Computed values

Mg2Hg2STe3 [R3m]; GGA-PBEsol; conventional cell volume (hexagonal axes): 753.7 Å³; number of formula units Z: 3
NaBF$_4$ [I-4]; GGA-PBE; conventional cell volume: 267.7 Å³; number of atoms in the cell: 12
Zr$_2$Co$_3$Al [P4$_3$32]; r²SCAN; conventional cell volume (24 atoms): 352.1 Å³; volume per atom: 14.67 Å³
K2Sb2Te3Se [P1]; r²SCAN+rVV10; conventional cell volume: 298.4 Å³; number of formula units Z: 1; volume per atom: 37.30 Å³
ordered Cs$_2$AgAs$_{0.5}$Sb$_{0.5}$ [Amm2]; GGA-PBEsol; conventional cell volume: 604.6 Å³; number of atoms in the cell: 16
AuBi$_2$I [R-3m]; r²SCAN; conventional cell volume (hexagonal axes): 392.4 Å³; number of formula units Z: 3
CoAgGe$_2$ [Pmn2$_1$]; GGA-PBE; conventional cell volume: 134.3 Å³; number of formula units Z: 2
CaGeO$_3$ perovskite [Pnma]; r²SCAN; conventional cell volume (Z = 4): 207.8 Å³; volume per atom: 10.39 Å³